Simulation summary

## Ac2AgO4 (space group I4/mmm), double counting: following, kelvin: 600
PBEsol+DMFT at 600 K, paramagnetic results
DMFT spectral gap in the paramagnetic state: 0.0 eV
mass renormalisation factor within DMFT: 1.2
DMFT electronic specific heat coefficient per formula unit: 2.5 mJ/(mol K²)
DMFT long-time local moment along one axis in the paramagnetic state, maximum over sites: 0.1 Bohr magnetons
maximum instantaneous local moment along a single axis (DMFT): 0.68 Bohr magnetons